* half-Heusler ZrRhSb: PET-OMat-S (machine-learned potential) volume 21.1 A^3/atom
* TaRh [P4/mmm]: optB88-vdW D(E) averaged from about 0.2 eV below to about 0.2 eV above EF 0.762 states/eV per atom, ⟨vF⟩ 6.257 10⁵ m/s
* SiO2 (001) (P41212) deposited on monoclinic Zn3Mo2O9 (10-2): r2SCAN+rVV10 shortest distance across the interface 1.63 Å
* Cs2Ge4O9 [P63/m]: DFT-HSE06 theoretical Eg 4.67 eV